DFT results

* AuAg₄La₅ (space group #123): r2SCAN unit cell volume (Z = 1) 276.1 Å³
* SnGe3 (space group P-4m2): r2SCAN unit cell volume 103.1 Å³, number of formula units Z 1
* ReHfBa₂N₅ (space group #12): r2SCAN unit cell volume 630.0 Å³, number of formula units Z 4, volume per atom 17.50 Å³
* SrS3 (space group P-421m): r2SCAN+D3(BJ) unit cell volume (8 atoms) 176.0 Å³
* Cr6AlSiC4 (space group P-6m2): PBEsol unit cell volume (12 atoms) 118.8 Å³
* half-Heusler NiDySb: revPBE unit cell volume (12 atoms) 261.7 Å³
* SnSi₇C₈ (space group #156): PBE unit cell volume 178.9 Å³, number of formula units Z 1
* Al4SiC4 (space group I-42m): r2SCAN unit cell volume (Z = 2) 207.2 Å³
* Zn₂PdAgTi₈ (space group #139): r2SCAN+rVV10 unit cell volume 387.1 Å³, number of formula units Z 2
* InCuAg (space group #216): PBEsol unit cell volume 223.3 Å³, number of formula units Z 4
* TaZrHfS₆ (space group #156): r2SCAN+D3(BJ) unit cell volume 192.1 Å³, number of formula units Z 1, volume per atom 21.35 Å³
* MoMn2Si (space group C2/m): PET-OMat-S (machine-learned potential) unit cell volume 96.91 Å³, number of formula units Z 2
* SnBaS₃ (space group #62): HSE06 unit cell volume 494.2 Å³, number of formula units Z 4
* AlNaSe₂ (space group #140): SevenNet-l3i5 (machine-learned potential) unit cell volume 376.1 Å³, number of atoms in the cell 16
* Al₂Te₃ (space group #9): PET-OMat-S (machine-learned potential) unit cell volume 662.6 Å³, number of atoms in the cell 20, volume per atom 33.13 Å³
* Sn₄PtNiFe₂Nb₄ (space group #82): r2SCAN unit cell volume (24 atoms) 438.4 Å³
* FeInBr₆ (space group #2): PBEsol unit cell volume 213.2 Å³, number of atoms in the cell 8
* Al₃Lu₂P₃S₃ (space group #25): N12 unit cell volume 266.2 Å³, number of atoms in the cell 11, volume per atom 24.20 Å³
* TiGaN₂ (space group #62): r2SCAN unit cell volume 179.2 Å³, number of atoms in the cell 16, volume per atom 11.20 Å³
* Pt₆SiGe (space group #121): PBEsol unit cell volume 236.4 Å³, number of formula units Z 2
* NaPdAu (space group Imma): r2SCAN unit cell volume (12 atoms) 227.8 Å³, volume per atom 18.98 Å³
* EuGeTaO₆ (space group #149): r2SCAN unit cell volume 113.0 Å³, number of formula units Z 1
* C₆H₁₃ClN₂ (space group #36): r2SCAN+D4 unit cell volume (Z = 4) 703.1 Å³
* GaVNb₂ (space group #131): r2SCAN unit cell volume 130.8 Å³, number of atoms in the cell 8
* ScYNa₂S₄ (space group #166): r2SCAN unit cell volume (hexagonal axes) 513.1 Å³, number of formula units Z 3
* RbHS (space group #63): r2SCAN unit cell volume 311.5 Å³, number of formula units Z 4, volume per atom 25.96 Å³
* Al₂MgH₈ (space group #164): r2SCAN+rVV10 unit cell volume 134.1 Å³, number of formula units Z 1
* ZrSiO₄ (space group #186): PBE unit cell volume (Z = 2) 285.2 Å³
* Al₂MgTe₄ (space group #166): rev-vdW-DF2 unit cell volume (hexagonal axes) 657.5 Å³, number of formula units Z 3
* La2AuGa7 (space group P-4m2): r2SCAN unit cell volume (Z = 1) 203.5 Å³
* ordered In₀.₅Ga₀.₅Sb (space group #8): PBE unit cell volume (16 atoms) 532.4 Å³
* SnIr₈La₃ (space group #160): r2SCAN unit cell volume (hexagonal axes, 36 atoms) 675.0 Å³